First-principles data

Cu16Zn8Sn7RuSe24S8 [P1] was studied in r2SCAN, where its total magnetic moment equals 0.00 μB per formula unit.

Within r2SCAN+rVV10, Cu2MoO4 [Fddd] is found to have a total magnetic moment of 0.00 μB per formula unit.

alpha-cristobalite GeO2 [P41212] was studied in r2SCAN, where its total magnetic moment equals 0.00 μB per formula unit.

Within r2SCAN, RuZn [P-6m2] is found to have a total magnetic moment of 0.9 μB per formula unit.

AlV3O9 [C2/c] was studied in r2SCAN+U, where its total magnetic moment equals 0.00 μB per formula unit.

Within r2SCAN+rVV10, LaInSe3 [C2/m] is found to have a total magnetic moment of 0.00 μB per formula unit.

LiAg2PuO4 [P2/m] was studied in r2SCAN+U, where its total magnetic moment equals 0.00 μB per formula unit.

Within r2SCANh, CuTaO3 [C2/m] is found to have a total magnetic moment of 0.00 μB per formula unit.

Na3Li3Cu4CoF21 [P1] was studied in r2SCAN+U, where its total magnetic moment equals 0.00 μB per formula unit.

Within HSE06, Cu2AgNi3O6 [C2/m] (remark: another spin order may be lower) is found to have a total magnetic moment of 3.0 μB per formula unit.

Within r2SCAN0, Ba24AuZr5O34(O2) [P1] (remark: the magnetic order is undecided) is found to have a total magnetic moment of 1.00 μB per formula unit.

Within r2SCAN, Ti4Zn3Hg [I4/mmm] (remark: another spin order may be lower) is found to have a total magnetic moment of 3.68 μB per formula unit.

Within r2SCAN, CoSn3 [I41/acd] is found to have a total magnetic moment of 0.00 μB per formula unit.

Within LDA, KHgBi [I41md] is found to have a total magnetic moment of 0.00 μB per formula unit.

Within r2SCAN+rVV10, BaReO3Cl3 [Cc] is found to have a total magnetic moment of 0.00 μB per formula unit.

Within r2SCAN, YCoGe [P4/nmm] is found to have a total magnetic moment of 0.00 μB per formula unit.

Within r2SCAN, TmCuO3 [P63/mmc] (remark: 4f moments left out) is found to have a total magnetic moment of 0.00 μB per formula unit.

MnGaAlSe4 [I-4] was studied in r2SCAN+rVV10, where its total magnetic moment equals 0.00 μB per formula unit.

Within r2SCAN+rVV10, Ac2InSe4Cl [C2/m] is found to have a total magnetic moment of 0.00 μB per formula unit.

Within HSEsol, TlCaF3 [R3c] is found to have a total magnetic moment of 0.00 μB per formula unit.

Ba4BiIr3O12 [C2/m] was studied in r2SCAN, where its total magnetic moment equals 0.00 μB per formula unit.

TiCo3Ni2 [Amm2] was studied in r2SCAN (remark: doubtful; another spin order may be lower), where its total magnetic moment equals 4.99 μB per formula unit.

Within r2SCAN+U+rVV10, NiIrCl5 [C2/m] (remark: the magnetic order is undecided) is found to have a total magnetic moment of 2.00 μB per formula unit.

Within r2SCANh, HgIn14Ge6S28 [P1] is found to have a total magnetic moment of 0.00 μB per formula unit.